Simulation summary

tetragonal SrCu₄Al₂ in I4/mcm, no. 140 by r2SCAN meta-GGA -> energy above hull 25 meV/atom, cohesive energy 3.75 eV/atom, states at Fermi level 0.42 per eV per atom, unenhanced Sommerfeld coefficient 6.86 mJ/(mol K²), density 5.76 g/cm³
NbNi14Zn in P4/mmm by r2SCAN meta-GGA -> energy above hull 53 meV/atom, cohesive energy 4.63 eV/atom, states at Fermi level 0.99 per eV per atom, unenhanced Sommerfeld coefficient 37.4 mJ/(mol K²), density 9.21 g/cm³
rhombohedral BaMgAg₂ in R3m, no. 160 by r2SCAN meta-GGA -> energy above hull 87 meV/atom, cohesive energy 2.53 eV/atom, states at Fermi level 0.53 per eV per atom, unenhanced Sommerfeld coefficient 5.04 mJ/(mol K²), density 5.38 g/cm³
cubic MgPdPtCu in F-43m, no. 216 by r2SCAN meta-GGA -> energy above hull 17 meV/atom, cohesive energy 4.36 eV/atom, states at Fermi level 0.19 per eV per atom, unenhanced Sommerfeld coefficient 1.76 mJ/(mol K²), density 11.35 g/cm³, formation energy with spin-orbit coupling -0.497 eV/atom
Tl2CrI6 in Fm-3m by r²SCAN+U+rVV10 -> energy above hull 74 meV/atom, states at Fermi level 0.54 per eV per atom, unenhanced Sommerfeld coefficient 11.43 mJ/(mol K²), density 6.21 g/cm³, formation energy with spin-orbit coupling -0.465 eV/atom
tetragonal YNiSi₃ in I4mm, no. 107 by r2SCAN meta-GGA -> energy above hull 98 meV/atom, cohesive energy 5.17 eV/atom, states at Fermi level 0.25 per eV per atom, unenhanced Sommerfeld coefficient 2.90 mJ/(mol K²), density 4.91 g/cm³
orthorhombic Pt₆Cu₅Ge in Cmmm, no. 65 by r2SCAN meta-GGA -> energy above hull 0.0 meV/atom, cohesive energy 5.04 eV/atom, states at Fermi level 0.36 per eV per atom, unenhanced Sommerfeld coefficient 10.2 mJ/(mol K²), density 15.85 g/cm³, formation energy with spin-orbit coupling -0.229 eV/atom
SrCu2Ga2Al in Cmcm by r2SCAN meta-GGA -> energy above hull 46 meV/atom, cohesive energy 3.52 eV/atom, states at Fermi level 0.20 per eV per atom, unenhanced Sommerfeld coefficient 2.82 mJ/(mol K²), density 5.88 g/cm³
monoclinic Y₃GeOS in P2₁/m, no. 11 by r2SCAN meta-GGA -> energy above hull 87 meV/atom, cohesive energy 5.85 eV/atom, states at Fermi level 0.28 per eV per atom, unenhanced Sommerfeld coefficient 3.96 mJ/(mol K²), density 4.76 g/cm³
MoCrIr6 in P4/mmm by r2SCAN meta-GGA -> energy above hull 9 meV/atom, cohesive energy 6.78 eV/atom, states at Fermi level 0.59 per eV per atom, unenhanced Sommerfeld coefficient 11.04 mJ/(mol K²), density 19.09 g/cm³, formation energy with spin-orbit coupling -0.294 eV/atom
BaSrMg2In2 in P-3m1 by r2SCAN meta-GGA -> energy above hull 35 meV/atom, cohesive energy 2.41 eV/atom, states at Fermi level 0.45 per eV per atom, unenhanced Sommerfeld coefficient 6.30 mJ/(mol K²), density 4.23 g/cm³
tetragonal NbV₅Rh₂ in P-4m2, no. 115 by r2SCAN meta-GGA -> energy above hull 35 meV/atom, cohesive energy 5.41 eV/atom, states at Fermi level 0.55 per eV per atom, unenhanced Sommerfeld coefficient 10.32 mJ/(mol K²), density 8.19 g/cm³
monoclinic Mn₃FeP₄ in Pm, no. 6 by r2SCAN meta-GGA -> energy above hull 4 meV/atom, cohesive energy 4.01 eV/atom, states at Fermi level 0.36 per eV per atom, unenhanced Sommerfeld coefficient 6.80 mJ/(mol K²), density 5.93 g/cm³
Fe3AgN in Pm-3m by r2SCAN meta-GGA -> energy above hull 117 meV/atom, cohesive energy 4.29 eV/atom, states at Fermi level 0.51 per eV per atom, unenhanced Sommerfeld coefficient 5.95 mJ/(mol K²), density 8.23 g/cm³
Rb3U2TiS6 in C2/m by r²SCAN+rVV10 -> energy above hull 31 meV/atom, cohesive energy 4.85 eV/atom, states at Fermi level 0.27 per eV per atom, unenhanced Sommerfeld coefficient 7.7 mJ/(mol K²), density 5.16 g/cm³, formation energy with spin-orbit coupling -1.682 eV/atom
TaFe2Ni in P4/mmm by r2SCAN meta-GGA -> energy above hull 122 meV/atom, cohesive energy 5.52 eV/atom, states at Fermi level 0.47 per eV per atom, unenhanced Sommerfeld coefficient 4.48 mJ/(mol K²), density 11.72 g/cm³, formation energy with spin-orbit coupling -0.039 eV/atom
Zr2ZnGa2 in Fdd2 by r2SCAN meta-GGA -> energy above hull 33 meV/atom, cohesive energy 4.30 eV/atom, states at Fermi level 0.61 per eV per atom, unenhanced Sommerfeld coefficient 7.25 mJ/(mol K²), density 7.20 g/cm³
hexagonal Mg₆NiAg₂ in P-62m, no. 189 by r2SCAN meta-GGA -> energy above hull 35 meV/atom, cohesive energy 2.41 eV/atom, states at Fermi level 0.39 per eV per atom, unenhanced Sommerfeld coefficient 8.37 mJ/(mol K²), density 4.18 g/cm³
LaCo2Al9 in I41/amd by r2SCAN meta-GGA -> energy above hull 31 meV/atom, cohesive energy 4.20 eV/atom, states at Fermi level 0.46 per eV per atom, unenhanced Sommerfeld coefficient 13.0 mJ/(mol K²), density 4.35 g/cm³
orthorhombic La₃IrAu in Cmcm, no. 63 by r2SCAN meta-GGA -> energy above hull 12 meV/atom, cohesive energy 5.24 eV/atom, states at Fermi level 0.87 per eV per atom, unenhanced Sommerfeld coefficient 10.25 mJ/(mol K²), density 8.80 g/cm³, formation energy with spin-orbit coupling -0.760 eV/atom
monoclinic La₃RhAu₂ in C2/m, no. 12 by r2SCAN meta-GGA -> energy above hull 46 meV/atom, cohesive energy 4.84 eV/atom, states at Fermi level 0.54 per eV per atom, unenhanced Sommerfeld coefficient 7.56 mJ/(mol K²), density 8.89 g/cm³, formation energy with spin-orbit coupling -0.827 eV/atom
orthorhombic Nb₈Ir in Fmmm, no. 69 by r2SCAN meta-GGA -> energy above hull 14 meV/atom, cohesive energy 6.71 eV/atom, states at Fermi level 0.81 per eV per atom, unenhanced Sommerfeld coefficient 17.19 mJ/(mol K²), density 9.91 g/cm³, formation energy with spin-orbit coupling -0.209 eV/atom
monoclinic Cs₃TlPu₂Cl₉ in C2/m, no. 12 by r²SCAN+U -> energy above hull 56 meV/atom, states at Fermi level 0.47 per eV per atom, unenhanced Sommerfeld coefficient 16.7 mJ/(mol K²), density 4.22 g/cm³, states at Fermi level with spin-orbit coupling 0.47 per eV per atom
cubic RuIrP in F-43m, no. 216 by r2SCAN meta-GGA -> energy above hull 50 meV/atom, cohesive energy 6.04 eV/atom, states at Fermi level 0.81 per eV per atom, unenhanced Sommerfeld coefficient 5.73 mJ/(mol K²), density 12.75 g/cm³, formation energy with spin-orbit coupling -0.424 eV/atom